DFT results

| crystal | space group | functional | result |
|---|---|---|---|
| trigonal GeSi$_2$ | P3m1, #156 | DFT (PBEsol) | cell volume 249.7 Å³; number of formula units Z 4 |
| tetragonal cesium lead tin chloride (Cs$_2$PbSnCl$_6$) | P4/m, #83 | RPBE | cell volume (10 atoms) 371.7 Å³; volume per atom 37.17 Å³ |